Computed values

According to HSE06 with spin–orbit coupling, p-type conduction in CaAl2As2O7 (R32, rhombohedral) (remark: The holes are so heavy that they may hop rather than move in bands, which the calculation assumes) has a Seebeck coefficient at 600 K (doping 1e+18 per cm³) of 837 μV/K, a Seebeck coefficient at 600 K (doping 1e+19 per cm³) of 639 μV/K, a Seebeck coefficient at 600 K (doping 1e+20 per cm³) of 441 μV/K and a Seebeck coefficient at 600 K (doping 1e+21 per cm³) of 245 μV/K.